r2SCAN+U run on monoclinic Pu2Br3F2 (space group C2/m) finished: average atomic basin volume of plutonium from Bader analysis = 21.9 Å³, average atomic basin volume of bromine from Bader analysis = 36.9 Å³, average atomic basin volume of fluorine from Bader analysis = 13.7 Å³
r²SCAN run on monoclinic Ba5RhAu2 (space group C2/c) finished: average atomic basin volume of barium from Bader analysis = 35.9 Å³, average atomic basin volume of rhodium from Bader analysis = 39.1 Å³, average atomic basin volume of gold from Bader analysis = 48.1 Å³
r2SCAN+rVV10 run on orthorhombic TlThBr5 (space group Immm) finished: average atomic basin volume of thallium from Bader analysis = 35.0 Å³, average atomic basin volume of thorium from Bader analysis = 21.3 Å³, average atomic basin volume of bromine from Bader analysis = 42.3 Å³
r²SCAN run on orthorhombic Sc5PtAu2 (space group Pbam) finished: average atomic basin volume of scandium from Bader analysis = 12.0 Å³, average atomic basin volume of platinum from Bader analysis = 35.9 Å³, average atomic basin volume of gold from Bader analysis = 33.9 Å³